Calculations on Ba₃P₄O₁₃ [#2] (at 300 K) with r2SCAN yield a frequency below which heat is carried (50%) of 46 cm-1.

With LDA, we obtain for L12 Zn₃Ti [#221] a density of states within about 0.4 eV of the Fermi level of 0.699 states/eV per atom.